DFT (r2SCAN) gives cubic Hf3Si [#221] a perceptual lightness L* of 82, a CIELAB a* of 0.00, a color parameter b* of 9 and a colour coordinate C* (CIELAB) of 9.